First-principles data

formula; space group; method; result; observed
Pb3(XeF2)11(PF6)6; C2/m; r2SCAN+rVV10; "in-plane conduction-band effective mass 1.2 m₀; density-of-states mass of conduction electrons 1.4 m₀; 300 K effective density of conduction-band states NC 4.2e+19 cm⁻³; CB1–CB2 separation 0.00 eV; effective mass of holes 6.3 m₀; intralayer hole effective mass 4.4 m₀"; -
Se; C2/m; r2SCAN+rVV10; "in-plane conduction-band effective mass 0.29 m₀; density-of-states mass of conduction electrons 0.83 m₀; 300 K effective density of conduction-band states NC 1.9e+19 cm⁻³; CB1–CB2 separation 0.14 eV; effective mass of holes 0.14 m₀; intralayer hole effective mass 0.098 m₀"; Se (trigonal, P3121): hole mass 1.4 m_e (density-of-states)
GaTlGeF₆; C2; r2SCAN; "in-plane conduction-band effective mass 2.1 m₀; density-of-states mass of conduction electrons 4.2 m₀; 300 K effective density of conduction-band states NC 2.2e+20 cm⁻³; CB1–CB2 separation 0.26 eV; effective mass of holes 8.7 m₀; intralayer hole effective mass 11 m₀"; -
CrNaGeS₃; P2₁/m; r2SCAN+rVV10; "in-plane conduction-band effective mass 1.6 m₀; density-of-states mass of conduction electrons 4.9 m₀; 300 K effective density of conduction-band states NC 2.7e+20 cm⁻³; separation between the lowest conduction band and the next one of the same spin 0.03 eV; effective mass of holes 1.2 m₀; intralayer hole effective mass 1.6 m₀"; -
NaZn₂(SO₃)₂(OH)·H₂O; P-1; r2SCAN+rVV10; "in-plane conduction-band effective mass 4.0 m₀; density-of-states mass of conduction electrons 6.1 m₀; 300 K effective density of conduction-band states NC 3.7e+20 cm⁻³; CB1–CB2 separation 0.01 eV; effective mass of holes 4.2 m₀; intralayer hole effective mass 5.8 m₀"; -
SrTeO3·H2O; P21/c; r2SCAN+rVV10; "in-plane conduction-band effective mass 2.3 m₀; density-of-states mass of conduction electrons 2.1 m₀; 300 K effective density of conduction-band states NC 7.7e+19 cm⁻³; CB1–CB2 separation 0.30 eV; effective mass of holes 5.9 m₀; intralayer hole effective mass 4.5 m₀"; -
FeN₂F₂; C2/m; r2SCAN+rVV10; "in-plane conduction-band effective mass 28 m₀; density-of-states mass of conduction electrons 23 m₀; 300 K effective density of conduction-band states NC 2.7e+21 cm⁻³; separation between the lowest conduction band and the next one of the same spin 0.16 eV; density of states effective mass of holes 41 m₀; valence band effective density of states Nv at 300 K 6.6e+21 cm⁻³"; -
CuMnP2S6; C2; r2SCAN+rVV10; "in-plane conduction-band effective mass 1.1 m₀; density-of-states mass of conduction electrons 3.6 m₀; 300 K effective density of conduction-band states NC 1.7e+20 cm⁻³; separation between the lowest conduction band and the next one of the same spin 1.57 eV; effective mass of holes 2.3 m₀; intralayer hole effective mass 1.9 m₀"; -
PtS₄F; P-1; r2SCAN+rVV10; "in-plane conduction-band effective mass 0.96 m₀; density-of-states mass of conduction electrons 1.9 m₀; 300 K effective density of conduction-band states NC 6.4e+19 cm⁻³; CB1–CB2 separation 0.10 eV; effective mass of holes 1.2 m₀; intralayer hole effective mass 1.0 m₀"; -
TlSeO₂F; P2₁/m; r2SCAN+rVV10; "in-plane conduction-band effective mass 0.74 m₀; density-of-states mass of conduction electrons 2.4 m₀; 300 K effective density of conduction-band states NC 9.5e+19 cm⁻³; CB1–CB2 separation 0.00 eV; effective mass of holes 1.8 m₀; intralayer hole effective mass 2.1 m₀"; -
GaTeF; Pnnm; r2SCAN+rVV10; "in-plane conduction-band effective mass 0.30 m₀; density-of-states mass of conduction electrons 1.3 m₀; 300 K effective density of conduction-band states NC 3.5e+19 cm⁻³; CB1–CB2 separation 0.00 eV; effective mass of holes 0.93 m₀; intralayer hole effective mass 0.99 m₀"; -
RhSeBr; P2₁/m; r2SCAN+rVV10; "in-plane conduction-band effective mass 0.41 m₀; density-of-states mass of conduction electrons 0.81 m₀; 300 K effective density of conduction-band states NC 1.8e+19 cm⁻³; CB1–CB2 separation 0.66 eV; effective mass of holes 1.3 m₀; intralayer hole effective mass 1.1 m₀"; -
TiTl₂I₄Cl₂; C2/m; r2SCAN+rVV10; "in-plane conduction-band effective mass 1.3 m₀; density-of-states mass of conduction electrons 1.5 m₀; 300 K effective density of conduction-band states NC 4.8e+19 cm⁻³; CB1–CB2 separation 0.28 eV; effective mass of holes 0.98 m₀; intralayer hole effective mass 0.84 m₀"; -
V₂O₅; Pnma; r2SCAN+rVV10; "in-plane conduction-band effective mass 2.6 m₀; density-of-states mass of conduction electrons 11 m₀; 300 K effective density of conduction-band states NC 9.3e+20 cm⁻³; CB1–CB2 separation 0.00 eV; effective mass of holes 3.2 m₀; intralayer hole effective mass 3.1 m₀"; -
SbAsO₄; P2₁/m; r2SCAN+rVV10; "in-plane conduction-band effective mass 0.87 m₀; density-of-states mass of conduction electrons 2.9 m₀; 300 K effective density of conduction-band states NC 1.3e+20 cm⁻³; CB1–CB2 separation 0.00 eV; effective mass of holes 0.99 m₀; intralayer hole effective mass 0.90 m₀"; -
In2SnBr2Cl2; C2/m; r2SCAN+rVV10; "in-plane conduction-band effective mass 0.54 m₀; density-of-states mass of conduction electrons 1.1 m₀; 300 K effective density of conduction-band states NC 2.7e+19 cm⁻³; CB1–CB2 separation 1.36 eV; effective mass of holes 0.82 m₀; intralayer hole effective mass 0.80 m₀"; -
IrSeI; C2/m; r2SCAN+rVV10; "in-plane conduction-band effective mass 0.37 m₀; density-of-states mass of conduction electrons 0.97 m₀; 300 K effective density of conduction-band states NC 2.4e+19 cm⁻³; CB1–CB2 separation 0.23 eV; effective mass of holes 0.90 m₀; intralayer hole effective mass 0.78 m₀"; -